Calculated properties

W2B on ZnO(0001) was studied in r²SCAN with HSE06 band edges (remark: this method failed its lab check), where its electron barrier equals -0.94 eV and its hole barrier equals 3.44 eV.
VFe on 4H-SiC(0001) was studied in r²SCAN with HSE06 band edges (remark: this method failed its lab check), where its electron barrier equals 1.04 eV and its hole barrier equals 2.10 eV.
When Na on Si is measured, the Schottky barrier for electrons is 0.43 eV (300 K, n-type). Within r²SCAN with HSE06 band edges, the Na/Si(110) contact is found to have an electron barrier of 0.689 eV and a hole barrier of 0.430 eV.
Fm-3m Cu(111) on Imma Ca3GeO(100), fit 2 was studied in r²SCAN+rVV10 with HSE06 band edges (remark: this method failed a lab check: a barrier's change between two metals on one substrate), where its electron barrier equals 0.862 eV and its hole barrier equals -0.252 eV.
P-6m2 TaN(10-10) on a Pnma CaZrO3(010) substrate was studied in r²SCAN+rVV10 with HSE06 band edges (remark: this method failed a lab check: a barrier's change between two metals on one substrate), where its electron barrier equals 2.55 eV and its hole barrier equals 3.08 eV.
Within r²SCAN with HSE06 band edges, the Y3Si5/AlP(001) contact (remark: this method failed a lab check: a barrier's change between two contacts on one III–V crystal; this method failed a lab check: a barrier's change between two nitrides or other such compounds on Si or Ge) is found to have an electron barrier of 0.448 eV and a hole barrier of 1.81 eV.
P4_2/mnm IrO2(100) on a F-43m ZnS(110) substrate was studied in r²SCAN+rVV10 with HSE06 band edges (remark: this method failed a lab check: a barrier's change between two metals on one substrate), where its electron barrier equals 1.96 eV and its hole barrier equals 1.44 eV.
Within r²SCAN with HSE06 band edges, the Mo2B/Ge(110) contact (remark: this method failed its lab check) is found to have an electron barrier of 0.41 eV and a hole barrier of 0.24 eV.